{"formula": "K4Al3Si3O12Cl sodalite", "xc": "r²SCAN", "potassium 3p occupation number per atom": 6.0, "centre of gravity of the occupied K 3p states with respect to the top of the valence band [eV]": -10.98, "aluminum 3p occupation number per atom": 0.7, "centre of gravity of the occupied Al 3p states with respect to the top of the valence band [eV]": -3.42, "silicon 3p occupation number per atom": 0.9, "centre of gravity of the occupied Si 3p states with respect to the top of the valence band [eV]": -3.86}